DFT results

According to DFT (r2SCAN), glassy silicon aluminum titanium oxide (Si0.55Al0.4Ti0.05O1.8) (remark: a learned potential made the glass) has a total dielectric constant (electronic + ionic) of 5.271.
At the DFT (r2SCAN) level, glassy Si-H-O (37 at.% H and 10 at.% O, balance Si, 1.941 g/cm3) (remark: a learned potential made the glass) shows a total dielectric constant (electronic + ionic) of 8.505.